Simulation summary

r2SCAN with HSE06 band edges run on VPd3/GaSb(001) Schottky junction (remark: this method failed its lab check) finished: ΦBn = 0.50 eV, ΦBp = 0.03 eV
r2SCAN+rVV10 with HSE06 band edges run on P63/mmc Ti2AlC(0001) on P4/nmm NdOBr(001) (remark: this method failed a lab check: a barrier's change between two metals on one substrate; 4f levels left out) finished: ΦBn = 1.37 eV, ΦBp = 4.12 eV